Task: estimate the DFT (r2SCAN) result for CaF5U (space group P2_12_12_1, No. 19).
Answer: unit cell volume (28 atoms) 402.4 Å³ and volume per atom 14.37 Å³

Task: estimate the DFT (r2SCAN) result for CsCu6NaS4 (space group Cmcm, No. 63).
Answer: unit cell volume 864.0 Å³ and number of formula units Z 4

Q: What does r2SCAN+U give for Ca3LaMn3O9 (space group P1, No. 1)?
A: The unit cell volume is 203.0 Å³, the number of atoms in the cell is 16 and the volume per atom is 12.69 Å³.

Q: What does DFT (r2SCAN) give for LuPS (space group Pnma, No. 62)?
A: The unit cell volume is 221.0 Å³ and the number of atoms in the cell is 12.

Task: estimate the DFT (r2SCAN) result for La6CoIrAu2 (space group P21/c).
Answer: unit cell volume 599.2 Å³ and number of atoms in the cell 20

Q: What does DFT (r2SCAN) give for Na7O6Sb (space group R3, No. 146)?
A: The unit cell volume (hexagonal axes) is 542.8 Å³ and the number of formula units Z is 3.

Q: What does DFT (PBEsol) give for COV2 (space group P6_3/mmc, No. 194)?
A: The unit cell volume (Z = 2) is 71.74 Å³.

Q: What does hybrid DFT (HSE06) give for Li2MgCrRe2B6P12 (space group Cm)?
A: The unit cell volume is 638.9 Å³ and the number of formula units Z is 2.

Task: estimate the r2SCAN+D3(BJ) result for InPSc2 (space group C2/m, No. 12).
Answer: unit cell volume 172.2 Å³, number of formula units Z 2 and volume per atom 21.53 Å³

Task: estimate the DFT (PBEsol) result for MnV (space group Pm-3m, No. 221).
Answer: unit cell volume 23.04 Å³, number of formula units Z 1 and volume per atom 11.52 Å³

Task: estimate the PBE+D3 result for cubic aluminium phosphide.
Answer: unit cell volume (Z = 4) 162.2 Å³

Task: estimate the r2SCAN+rVV10 result for C12H22Cl2MgN10O6 (space group P-1).
Answer: unit cell volume 524.2 Å³ and number of formula units Z 1